DFT results

Compound, Space group, Theory, Principal component of the electric field gradient at the hafnium site [×10²¹ V/m²], Asymmetry parameter of the electric field gradient at Hf, Unsigned quadrupole coupling constant (QCC) of Hf [MHz], Maximum hafnium nuclear quadrupole resonance (NQR) frequency [MHz], Principal component of the electric field gradient at the silicon site [×10²¹ V/m²], Asymmetry parameter of the electric field gradient at Si
HfPd5Si, "P4/mmm, no. 123", r²SCAN, -0.19, 0.00, 15.5, 3.33, 0.67, 0.00